r²SCAN run on W3Nb4Ta (space group No. 53) finished: minimum Nb–Nb interatomic distance = 2.79 Å, nearest-neighbour Nb–W distance = 2.79 Å, minimum W–W interatomic distance = 2.80 Å, nearest-neighbour Ta–W distance = 2.82 Å
r²SCAN run on Li2Cr2O7·2H2O (space group No. 15) finished: C46 = -4.2 GPa
r²SCAN with spin–orbit coupling run on CsCeCl5 (space group C2/c) finished: magnitude of the valence-band spin splitting = 0.00 meV, valence-band linear Rashba/Dresselhaus spin-splitting coefficient = 0.00 eV Å, magnitude of the conduction-band spin splitting = 0.00 meV, coefficient α of the linear-in-k spin splitting in the conduction band = 0.00 eV Å
rev-vdW-DF2 run on arsenic monoselenide (space group No. 14), -1% uniaxial strain along [010] finished: directionally averaged hole effective mass (harmonic mean) = 0.725 m₀, elastic strain energy = 0.200 meV per atom, stress along the uniaxial loading direction (positive for tension) = -0.223 GPa
r²SCAN+rVV10 with HSE06 band edges run on zinc-blende indium phosphide, Cr interstitial (remark: further charges may be stable) finished: unpaired-spin count for q = +2 = 4, unpaired-spin count for q = +1 = 5
r²SCAN+rVV10 run on K8BaSe6 (space group I-42m) finished: Drude plasma energy ħΩ_p = 2.28 eV, rms band velocity at the Fermi level = 4.42 ×10⁵ m/s, figure of merit ρ0λ = 108 ×10⁻¹⁶ Ω m², lowest plasma frequency ωp = 0.34 eV, maximum plasma frequency = 3.91 eV, product of bulk resistivity and mean free path (ρ0λ) along the optimal axis = 45.3 ×10⁻¹⁶ Ω m²
PET-OMAD-S (machine-learned potential) run on SbAl7P2As6 (space group No. 6) finished: lowest zone-centre optic mode frequency (negative when imaginary) = 14.62 1/cm
rVV10 run on ReTi2Se2Te4 (space group No. 156) finished: formation energy from the elements = -0.4 eV atom⁻¹